First-principles data

We ran r2SCAN+rVV10 and r2SCAN on Ba$_{2}$Cu$_{2}$ThSe$_{5}$ in No. 12 and found that its mean longitudinal optical phonon energy is 20 meV.
When NaSnP in P63mc is calculated with r2SCAN+rVV10 and r2SCAN, the mean longitudinal optical phonon energy is 29 meV.
When Rb2LiVO4 in Cmc21 is calculated with DFT-r2SCAN, the mean longitudinal optical phonon energy is 35 meV.
We ran r2SCAN+rVV10 and r2SCAN on AlSbO$_{3}$ in No. 148 and found that its mean longitudinal optical phonon energy is 84 meV.
When Cu$_{2}$ZnSiSe$_{3}$S in No. 8 is calculated with DFT-r2SCAN, the mean longitudinal optical phonon energy is 32 meV.
We ran r2SCAN+rVV10 and r2SCAN on W$_{2}$MoTe$_{2}$Se$_{4}$ in No. 187 and found that its mean longitudinal optical phonon energy is 31 meV.